hcp nickel (space group P6_3/mmc) was studied in r2SCAN, where its G equals 91.4 GPa, its Young's modulus E equals 240 GPa, its ν equals 0.31, its ρ equals 9.24 g/cm^3, its bulk modulus −V(∂P/∂V) equals 214 GPa and its Ranganathan–Ostoja-Starzewski anisotropy index equals 0.80. As measured, Ni (Fm-3m) has a shear modulus of 80 GPa, a Young's modulus of 207 GPa (bulk), a density of 8.91 g/cm³ (300 K, bulk) and a bulk modulus of 177 GPa (298 K). As measured, Ni (fcc, Fm-3m) has a Poisson's ratio of 0.32 (polycrystal, derived from measured elastic moduli). Within r2SCAN, cubic In2Rh2O7 (space group Fd-3m) is found to have a G of 77.9 GPa, a Young's modulus E of 209 GPa, a ν of 0.34, a ρ of 7.39 g/cm^3, a bulk modulus −V(∂P/∂V) of 216 GPa and a Ranganathan–Ostoja-Starzewski anisotropy index of 0.35. rhombohedral MnHf3Se6 (space group R-3) was studied in r2SCAN, where its G equals 36.9 GPa, its Young's modulus E equals 90.4 GPa, its ν equals 0.22, its ρ equals 7.71 g/cm^3, its bulk modulus −V(∂P/∂V) equals 53.2 GPa and its Ranganathan–Ostoja-Starzewski anisotropy index equals 0.41. Ta6MnSn2 (space group P-62m) was studied in r2SCAN, where its G equals 70.6 GPa, its Young's modulus E equals 187 GPa, its ν equals 0.33, its ρ equals 14.1 g/cm^3, its bulk modulus −V(∂P/∂V) equals 181 GPa and its Ranganathan–Ostoja-Starzewski anisotropy index equals 0.27. Within r2SCAN, tetragonal BaMn2Co4Ge2 (space group P4/mmm) is found to have a G of 48 GPa and a Young's modulus E of 120 GPa. Within r2SCAN, Ti3PdPt2ZnIn2 (space group Amm2) is found to have a G of 61.3 GPa, a Young's modulus E of 161 GPa, a ν of 0.32, a ρ of 10.4 g/cm^3, a bulk modulus −V(∂P/∂V) of 144 GPa and a Ranganathan–Ostoja-Starzewski anisotropy index of 0.27. SrRu2C2 (space group Fddd) was studied in r2SCAN, where its G equals 72.5 GPa, its Young's modulus E equals 193 GPa, its ν equals 0.33, its ρ equals 7.42 g/cm^3, its bulk modulus −V(∂P/∂V) equals 194 GPa and its Ranganathan–Ostoja-Starzewski anisotropy index equals 0.48. Within r2SCAN+rVV10, moganite (silicon(IV) oxide) (space group C2/c) is found to have a G of 33 GPa and a Young's modulus E of 75 GPa. In experiments on SiO2 (amorphous, fused silica), the shear modulus is 31.2 GPa (listed as c44 of the isotropic solid). In experiments on SiO2 (amorphous, vitreous), the Young's modulus is 73 GPa (298 K). Within r2SCAN, FeIr4ZnGa2 (space group P4/mmm) is found to have a G of 108 GPa, a Young's modulus E of 283 GPa, a ν of 0.31, a ρ of 15.7 g/cm^3, a bulk modulus −V(∂P/∂V) of 250 GPa and a Ranganathan–Ostoja-Starzewski anisotropy index of 0.19. orthorhombic BaIrZn2 (space group Cmcm) was studied in r2SCAN, where its G equals 20 GPa and its Young's modulus E equals 54 GPa. Within r2SCAN, tetragonal Mn3Ge5 (space group P-4n2) is found to have a G of 63 GPa and a Young's modulus E of 145 GPa. Within r2SCAN, YNiSb (space group F-43m) is found to have a G of 61.2 GPa, a Young's modulus E of 152 GPa, a ν of 0.24, a ρ of 7.05 g/cm^3, a bulk modulus −V(∂P/∂V) of 98.0 GPa and a Ranganathan–Ostoja-Starzewski anisotropy index of 0.24. Within r2SCAN+U, orthorhombic MnPt3O6 (space group Cmmm) is found to have a G of 77 GPa and a Young's modulus E of 206 GPa. TbZrPt6 (space group Fm-3m) was studied in r2SCAN, where its G equals 93 GPa and its Young's modulus E equals 244 GPa. Within r2SCAN, monoclinic BaAg2HfF8 (space group P2/m) is found to have a G of 14.0 GPa, a Young's modulus E of 37.7 GPa, a ν of 0.35, a ρ of 5.84 g/cm^3, a bulk modulus −V(∂P/∂V) of 34.2 GPa and a Ranganathan–Ostoja-Starzewski anisotropy index of 2.0. Gd4Zr3O12 (space group P1) was studied in r2SCAN, where its G equals 75.1 GPa, its Young's modulus E equals 196 GPa, its ν equals 0.31, its ρ equals 7.10 g/cm^3, its bulk modulus −V(∂P/∂V) equals 168 GPa and its Ranganathan–Ostoja-Starzewski anisotropy index equals 0.27. tetragonal BaNi2P2 (space group I4/mmm) was studied in r2SCAN, where its G equals 40.6 GPa, its Young's modulus E equals 104 GPa, its ν equals 0.28, its ρ equals 5.72 g/cm^3, its bulk modulus −V(∂P/∂V) equals 80.6 GPa and its Ranganathan–Ostoja-Starzewski anisotropy index equals 0.82. orthorhombic Ti3CAs (space group Cmcm) was studied in r2SCAN, where its G equals 112 GPa, its Young's modulus E equals 277 GPa, its ν equals 0.23, its ρ equals 5.59 g/cm^3, its bulk modulus −V(∂P/∂V) equals 171 GPa and its Ranganathan–Ostoja-Starzewski anisotropy index equals 0.35. Within r2SCAN+rVV10, rhombohedral ordered CdTe0.5Se0.5 (space group R3m) is found to have a G of 13.9 GPa, a Young's modulus E of 37.9 GPa, a ν of 0.37, a ρ of 5.70 g/cm^3, a bulk modulus −V(∂P/∂V) of 47.3 GPa and a Ranganathan–Ostoja-Starzewski anisotropy index of 1.2. tetragonal ordered CaIn0.75Ga0.25 (space group P4/mmm) was studied in r2SCAN, where its G equals 23.6 GPa, its Young's modulus E equals 58.9 GPa, its ν equals 0.25, its ρ equals 4.37 g/cm^3, its bulk modulus −V(∂P/∂V) equals 38.6 GPa and its Ranganathan–Ostoja-Starzewski anisotropy index equals 2.7. monoclinic Y2Fe2Ge2C (space group C2/m) was studied in r2SCAN, where its G equals 57.8 GPa, its Young's modulus E equals 146 GPa, its ν equals 0.27, its ρ equals 6.38 g/cm^3, its bulk modulus −V(∂P/∂V) equals 103 GPa and its Ranganathan–Ostoja-Starzewski anisotropy index equals 1.5. Within r2SCAN, monoclinic Cu3SnSe3S (space group Cm) is found to have a G of 24.8 GPa, a Young's modulus E of 66.7 GPa, a ν of 0.34, a ρ of 5.58 g/cm^3, a bulk modulus −V(∂P/∂V) of 70.9 GPa and a Ranganathan–Ostoja-Starzewski anisotropy index of 0.93. hexagonal WRe6C3N (space group P6_3mc) was studied in r2SCAN, where its G equals 260 GPa and its Young's modulus E equals 647 GPa. Within r2SCAN, hexagonal Zr6CoGa2H10 (space group P-62c) is found to have a G of 62.9 GPa, a Young's modulus E of 163 GPa, a ν of 0.29, a ρ of 6.31 g/cm^3, a bulk modulus −V(∂P/∂V) of 131 GPa and a Ranganathan–Ostoja-Starzewski anisotropy index of 0.01.